At the r2SCAN+rVV10 level, FeVSe2 (space group P-4m2) shows a net magnetic moment of the monolayer of 1 μB per formula unit, a monolayer thickness excluding van der Waals radii of 3.22 Å, a relaxation strain of the exfoliated layer of -0.2 %, an interlayer distance in the bulk crystal of 5.94 Å and a closest atomic contact between neighboring layers of 3.80 Å.

At the r2SCAN+rVV10 level, Cs2TeCl6 (100) with a BiOF (001) overlayer shows an ideal work of separation of 0.20 J/m², a smallest cross-interface atomic separation of 3.13 Å and a dipole-induced potential shift at the interface of 0.30 eV.

According to r2SCAN with HSE06 band edges, Ni on Sn's site in Zn2SnSiAs4 (space group I-4) (in the growth that favours it most) (remark: further charges may be stable) has a midgap formation energy of 1.40 eV.

According to DFT (r2SCAN), VNi9Si2 (space group P4/mmm) has a volume-normalised absorption cross-section of a small spherical particle in water over 400–700 nm of 12 μm²/μm³ and a volume-normalised absorption cross-section of a small spherical particle in water over 700–1350 nm of 2.5 μm²/μm³.

At the DFT (r2SCAN) level, CaRu2Al10 (space group Cmcm) shows a bulk modulus of 115 GPa.

According to DFT (r2SCAN), CaNdB12 (space group Fm-3m) (remark: 4f moments left out) has a magnetic moment of 0.00 μB per atom.

According to G0W0 with the Bethe-Salpeter equation (from r2SCAN), BaSbF5 (space group Pbcm) has a lowest G₀W₀-BSE excitation energy at Q = 0 of 7.00 eV and a calculated binding energy of the exciton associated with the optical gap of 1.21 eV.

According to optB86b-vdW, CuTiSe2 (space group R3m) has a heat of formation of -0.76 eV per atom.

At the DFT (r2SCAN) level, Pd9ZnSb2 (space group P4/mmm) shows a ħω_p (intraband, unscreened) of 2.07 eV, a −Re(ε)/Im(ε) at a wavelength of 633 nm of 0.16, a solar absorptivity of the opaque material of 35 %, a luminous transmittance of a 10 nm thick film of 14 %, a spectral width of the hyperbolic regime of 0.00 eV and an average interband ε₂ between 800 and 2500 nm of 52.

According to DFT (r2SCAN), KAs2 (space group C2/m) has a magnetic moment of 0.00 μB per atom.

At the DFT (r2SCAN) level, AgZnScF6 (space group P-31c) (remark: without LO-TO splitting) shows a maximum zone-center phonon frequency (no LO-TO splitting) of 535 1/cm.

According to DFT (r2SCAN), La5AuSn2 (space group Pbam) has a product of resistivity and electron mean free path along the least favourable axis of 66.8 ×10⁻¹⁶ Ω m².

At the DFT (r2SCAN) level, SrCrPu2N4 (space group Cmcm) shows an average volume per atom of 15.3 Å³ per atom.

According to DFT (r2SCAN), VIrAl2 (space group P4/mmm) has an ε″ (interband, 3 eV) of 16 and an ε″ (interband, 5 eV) of 7.8.

According to r2SCAN+D3(BJ), WTiS3Te (space group P3m1) has a mass per unit volume of 6.267 g/cm3, an average nearest-neighbour interatomic distance of 2.475 Å, a lattice parameter a of 3.342 Å, a c-axis length of 12.48 Å and an average of the 6 shortest interatomic distances from the Ti site of 2.437 Å.

According to r2SCAN+rVV10, C13H7ClF3NO2S (space group P-1) has a number of 2p electrons per nitrogen atom in filled states of 1.9, a nitrogen 2p band centre (filled states only, valence band top at zero) of -7.97 eV, a number of 3p electrons per sulfur atom in filled states of 3.8, a sulfur 3p band centre (filled states only, valence band top at zero) of -2.68 eV, a number of 3p electrons per chlorine atom in filled states of 5.1 and a chlorine 3p band centre (filled states only, valence band top at zero) of -2.91 eV.